Computed values

## V4Co3Ru (space group Im-3m)
RPA@PBEsol results
remark: doubtful: it includes the strain energy of another functional's geometry
ΔH$_{mix}$ relative to VRu (Pm-3m) and VCo (Pm-3m): 9.298 meV atom⁻¹

## In₂CrTiF₈ (indium chromium titanium fluoride) (space group P-1), at 300 K
r2SCAN+U+rVV10 results
median speed of the phonons responsible for heat conduction along the easiest heat-flow direction: 1.8 km s⁻¹
median relaxation time τ of the heat carriers in the direction of maximum thermal conductivity: 0.61 ps

## amorphous Hf$_{26.2}$Ta$_{4.9}$La$_{1.6}$O$_{67.2}$
r2SCAN+rVV10 results
remark: a learned potential made the glass
vibrational specific heat (harmonic, T = 500 K): 0.323 J g⁻¹ K⁻¹
vibrational specific heat (harmonic, T = 600 K): 0.334 J g⁻¹ K⁻¹

## monoclinic strontium pyrophosphate (space group No. 12)
r2SCAN+D3(BJ) results
static dielectric constant κ: 8.4
experiment: Sr2P2O7 (α, Pnma): static permittivity 7.1 (ceramic, microwave frequency)

## rhombohedral Ag$_2$Al$_5$(10-17) (space group No. 166)
r²SCAN results
workfunction: 4.18 eV

## monoclinic Ba$_5$AuI$_5$ (space group No. 12)
r2SCAN+rVV10 results
remark: may be too low, without LO-TO splitting
upper limit of the phonon spectrum: 107 1/cm

## tetragonal Zr$_8$Co$_2$CuNi (space group No. 89)
PBEsol results
lowest Γ-point phonon frequency excluding acoustic modes (imaginary reported as negative): 88.03 1/cm

## Ca2AmNbO6 (space group Pc)
r²SCAN results
magnetic polarization J: 0.52 T

## cubic ZnTe(110)/cubic PbTe(100)
r2SCAN+rVV10 with HSE06 band edges results
electron barrier from PbTe into ZnTe: 1.43 eV

## tetragonal Nb$_4$CoSi(101) (space group No. 124), non-spin-polarized
r²SCAN results
surface energy per unit area: 2.59 J/m2

## Rb4(O2)3 (space group Fdd2)
r²SCAN results
shear modulus: 8.7 GPa
elastic modulus: 23.5 GPa
Poisson's coefficient ν: 0.35
crystal density: 3.64 g/cm3
inverse volume compressibility: 26.3 GPa
universal elastic anisotropy index: 0.93
experiment: Rb4(O2)3 (I-43d): density 3.53 g/cm³ (273 K)

## tetragonal cuprous ferrite (space group No. 131)
r2SCAN+U results
computed E$_g$^dir: 1.87 eV